DFT results

GaS (gallium sulfide) in R3m by r2SCAN -> volume of the conventional unit cell (hexagonal axes, 12 atoms) 270.7 Å³
Ti-Mo compound Ti₂Mo₃ in C2/m by rev-vdW-DF2 -> volume of the conventional unit cell (10 atoms) 156.9 Å³
C₄H₁₀BrNO in P2₁/c by r2SCAN+rVV10 -> volume of the conventional unit cell 608.6 Å³, number of atoms in the cell 68
Mg5LaY4 in P4/mmm by PET-OMAD-S (machine-learned potential) -> volume of the conventional unit cell (10 atoms) 272.1 Å³
In3AlN3P in Cm by PET-OMat-S (machine-learned potential) -> volume of the conventional unit cell 266.7 Å³, number of formula units Z 2, volume per atom 16.67 Å³
Fe-Co-Pd compound Fe₃Co₁₀Pd in P3m1 by PET-OMat-S (machine-learned potential) -> volume of the conventional unit cell 157.7 Å³, number of formula units Z 1
ordered Mg₀.₂₅Hg₀.₅Zn₀.₂₅O in Pmm2 by rev-vdW-DF2 -> volume of the conventional unit cell 106.8 Å³, number of atoms in the cell 8
BaHfO₂ (barium hafnium oxide) in R3m by MACE-MPA-0 (machine-learned potential) -> volume of the conventional unit cell (hexagonal axes, Z = 3) 240.4 Å³, volume per atom 20.03 Å³
rock-salt CaO in Fm-3m by PET-OMATPES (a learned potential that was trained on r2SCAN), at its own relaxed structure and not DFT's -> volume of the conventional unit cell 111.0 Å³, number of atoms in the cell 8, volume per atom 13.88 Å³
rock-salt CaSe in Fm-3m by r2SCAN -> volume of the conventional unit cell 209.9 Å³, number of atoms in the cell 8
HfIn₃₁Sb₃₂ (hafnium indium antimonide) in P-43m by r2SCAN+rVV10 -> volume of the conventional unit cell 2222 Å³, number of atoms in the cell 64
PdCuH (palladium copper hydride) in P4/mmm by PBEsol -> volume of the conventional unit cell 28.68 Å³, number of atoms in the cell 3
orthorhombic NiGe in Pnma by PET-OMat-S (machine-learned potential) -> volume of the conventional unit cell (8 atoms) 109.1 Å³
Heusler GaCo₂Ta by PET-OMat-S (machine-learned potential) -> volume of the conventional unit cell (Z = 4) 210.8 Å³
WN in P63mc by r2SCAN -> volume of the conventional unit cell 46.72 Å³, number of formula units Z 2, volume per atom 11.68 Å³
Au-Ag compound Au₅Ag in C2/m by PBEsol -> volume of the conventional unit cell (12 atoms) 203.2 Å³